Crystal; Symmetry; Theory; Result
NbAgNi4; F-43m; PET-OMat-S (machine-learned potential); "cell volume V 306.3 Å³; number of atoms in the cell 24"
Mg2Al2Se5; P-3m1; HSE06+D3; cell volume (9 atoms) 208.1 Å³
CsVO3; Pbcm; DFT-LDA; unit-cell volume (20 atoms) 348.9 Å³
Nb2WHfO8; Cmmm; HSE; "unit cell volume 282.9 Å³; number of formula units Z 2; volume per atom 11.79 Å³"
Ag2S; Cmcm; HSE; "unit cell volume (Z = 4) 269.9 Å³; volume per atom 22.49 Å³"
alpha-cristobalite SiO2; P41212; PBEsol+D3(BJ); "unit-cell volume 143.6 Å³; number of atoms in the cell 12"
Zr6CoP2; P-62m; r²SCAN; "volume of the unit cell 166.9 Å³; number of formula units Z 1"
CdSc2S4; I-4; GGA-PBE; "unit cell volume 385.3 Å³; number of formula units Z 2; volume per atom 27.52 Å³"